We ran PBEsol on FePt6Zn in No. 123 and found that its unit cell volume is 115.3 Å³ and its number of formula units Z is 1.

We ran HISS+SOC on In4PAsSb2 in P-4m2 and found that its unit cell volume is 241.9 Å³, its number of formula units Z is 1 and its volume per atom is 30.23 Å³.

We ran r2SCAN on Y3Mn3In2Ga in No. 189 and found that its unit cell volume is 203.4 Å³, its number of formula units Z is 1 and its volume per atom is 22.60 Å³.

We ran PBEsol on Mo2GaC MAX phase and found that its unit cell volume (8 atoms) is 104.8 Å³.

We ran LDA on CaYPd4Si2P2 in No. 99 and found that its unit cell volume is 160.2 Å³ and its number of atoms in the cell is 10.

When MgHf4N2S4 in No. 10 is calculated with r2SCAN, the unit cell volume (Z = 1) is 179.7 Å³.

When V3BN in No. 63 is calculated with r2SCAN, the unit cell volume (Z = 4) is 198.0 Å³.

We ran PBEsol on Cr3PdN in No. 221 (remark: doubtful) and found that its unit cell volume is 54.28 Å³, its number of atoms in the cell is 5 and its volume per atom is 10.86 Å³.

When CrTi2NbN4 in No. 12 is calculated with MACE-MPA-0 (machine-learned potential), the unit cell volume is 154.0 Å³, the number of formula units Z is 2 and the volume per atom is 9.623 Å³.

We ran r²SCAN+rVV10 on Ag3ZrCl7 in Cm and found that its unit cell volume (22 atoms) is 565.8 Å³.

When NaZnP in No. 129 is calculated with LDA, the unit cell volume (6 atoms) is 105.0 Å³ and the volume per atom is 17.50 Å³.

When In2TeCl6 in No. 225 is calculated with r²SCAN+rVV10, the unit cell volume (Z = 4) is 1000 Å³.

When SrCaRh2In8 in No. 25 is calculated with PET-OMat-S (machine-learned potential), the unit cell volume is 290.4 Å³ and the number of atoms in the cell is 12.

We ran PET-OMat-S (machine-learned potential) on Sc4Au3In in R-3m and found that its unit cell volume (hexagonal axes, 24 atoms) is 491.3 Å³.

When TiCu5 in No. 65 is calculated with MACE-MPA-0 (machine-learned potential), the unit cell volume is 154.3 Å³ and the number of formula units Z is 2.

When V2OCl4 in No. 12 is calculated with r²SCAN+U+rVV10, the unit cell volume is 1687 Å³ and the number of formula units Z is 12.

We ran PET-OMAD-S (machine-learned potential) on PtSi in P63/mmc and found that its unit cell volume is 62.70 Å³ and its number of atoms in the cell is 4.

When C14H10Cl4FeO2S7 in No. 2 is calculated with MACE-MPA-0+D3(BJ) (machine-learned potential), the unit cell volume (Z = 2) is 1164 Å³.

When four-layer hexagonal BaRuO3 is calculated with r2SCAN, the unit cell volume is 273.0 Å³, the number of formula units Z is 4 and the volume per atom is 13.65 Å³.

We ran r²SCAN+U on Tl4NpO5 in No. 87 and found that its unit cell volume (Z = 2) is 388.6 Å³ and its volume per atom is 19.43 Å³.

When YScTaNbO8 in No. 3 is calculated with r2SCAN, the unit cell volume (Z = 1) is 146.0 Å³.

When Hf2Zr2Ta2O13 in No. 12 is calculated with r2SCAN, the unit cell volume is 535.0 Å³ and the number of formula units Z is 2.

When Pd8NiPt3 in No. 1 is calculated with r2SCAN (remark: doubtful), the unit cell volume (12 atoms) is 178.3 Å³ and the volume per atom is 14.86 Å³.

When rock-salt HfN in Fm-3m is calculated with r2SCAN, the unit cell volume (8 atoms) is 92.67 Å³.

When MnS in No. 119 is calculated with PBEsol, the unit cell volume (Z = 2) is 76.81 Å³ and the volume per atom is 19.20 Å³.

We ran PBE on TiMo2N3 in No. 187 and found that its unit cell volume (Z = 2) is 119.6 Å³.

When AlGa5P6 in P31m is calculated with PET-OMat-S (machine-learned potential), the unit cell volume (12 atoms) is 250.8 Å³.

When Pd2P in Cmc21 is calculated with r2SCAN, the unit cell volume (Z = 8) is 351.7 Å³.

We ran PET-MAD-S 1.6 (machine-learned potential) on TiV2SiC4 in Pmm2 and found that its unit cell volume (8 atoms) is 92.84 Å³.

When Zn2HgIn3P3S3 in No. 8 is calculated with HSE06, the unit cell volume is 574.5 Å³ and the number of atoms in the cell is 24.

We ran PET-OMat-S (machine-learned potential) on CSi7 in No. 115 and found that its unit cell volume (Z = 1) is 140.5 Å³.

When Ac2SbTe in No. 166 is calculated with r2SCAN, the unit cell volume (hexagonal axes) is 463.2 Å³, the number of formula units Z is 3 and the volume per atom is 38.60 Å³.